Computed values

monoclinic La$_{6}$Sb$_{3}$AsP$_{2}$ (C2/m)
functional: HSE06
bandgap calculated with spin–orbit coupling (SOC): 0.00 eV

Cu2MgSiSe2.5S1.5 (Pmn21), random alloy
functional: HSE06
bandgap calculated with spin–orbit coupling (SOC): 2.39 eV
theoretical E$_{g}$ bowing factor: 0.26 eV

tetragonal La$_{5}$Bi$_{4}$Sb (I4/m)
functional: HSE06
bandgap calculated with spin–orbit coupling (SOC): 0.00 eV

hexagonal Sr$_{2}$PtSi$_{3}$ (P6/mmm)
functional: r²SCAN
bandgap calculated with spin–orbit coupling (SOC): 0.00 eV

orthorhombic Pd$_{6}$Pt$_{5}$Sn (Cmmm)
functional: r²SCAN
bandgap calculated with spin–orbit coupling (SOC): 0.00 eV

trigonal Ca$_{3}$Ni$_{2}$Cu$_{2}$Sb$_{4}$ (P$\bar{3}$m1)
functional: r²SCAN
bandgap calculated with spin–orbit coupling (SOC): 0.00 eV

tetragonal ThGeTe (I4/mmm)
functional: HSE06
bandgap calculated with spin–orbit coupling (SOC): 0.00 eV

hexagonal Ce$_{7}$Pt$_{3}$ (P6$_{3}$mc)
functional: r²SCAN
bandgap calculated with spin–orbit coupling (SOC): 0.00 eV